Simulation summary

At the rev-vdW-DF2 level, the (001) La$_{2}$AsSe surface (I4$_{1}$/amd, #141) (6.1 Å slab) (remark: doubtful) shows a work function of 2.9 eV.
At the r²SCAN+U+rVV10 level, FrKMnBr4 (No. 11) shows a convex hull distance ΔE$_{hull}$ of 44 meV per atom, a ρ$_{calc}$ of 4.24 g/cm³ and a formation energy E$_{f}$ calculated with spin–orbit coupling (SOC) of -1.677 eV atom⁻¹.
According to r2SCAN, Ru$_{2}$Sn$_{3}$ (Pcca, #54) has an Im ε$_{inter}$ at ħω = 0.5 eV of 0.15, an Im ε$_{inter}$ at ħω = 0.75 eV of 0.48, an Im ε$_{inter}$ at ħω = 1 eV of 4.5, an Im ε$_{inter}$ at ħω = 1.25 eV of 24, an Im ε$_{inter}$ at ħω = 1.5 eV of 27 and an Im ε$_{inter}$ at ħω = 2 eV of 21.
At the r2SCAN level, the (11$\bar{2}$0) surface of Ti (titanium) (R$\bar{3}$m, #166) (5.8 Å slab) shows an average nearest-neighbour interatomic distance of 2.721 Å, a film thickness t from the outermost nuclear positions of 4.147 Å and a shortest interatomic distance of 2.694 Å.
According to PBEsol, a neutral Ti-on-Si antisite (site 8 of 8) in Zr2Ti5NiSi8 (Pm) (32-atom cell, from the pure elements) has an E$_{form}$ of 2.6 eV.
According to HSE06, Te$_{i}$ in KNaTe (Pnma, #62) has an E(2+/+) - E$_{VBM}$ of 0.16 eV, an E$_{CBM}$ - E(2+/+) of 2.73 eV, an E(+/0) - E$_{VBM}$ of 0.33 eV, an E$_{CBM}$ - E(+/0) of 2.57 eV, an E(0/2-) - E$_{VBM}$ of 2.66 eV and an E$_{CBM}$ - E(0/2-) of 0.23 eV.
At the r2SCAN level, CaLaRu2Si4 (Pm) shows an absolute value of the nuclear quadrupole coupling constant of lanthanum of 7.05 MHz and a highest pure quadrupole resonance frequency of lanthanum of 1.44 MHz.
According to PET-OMat-S (machine-learned potential), Ta3W6Mo2 (C2/m) has a frequency of the lowest Γ-point optical mode (negative values denote imaginary frequencies) of 57.87 1/cm.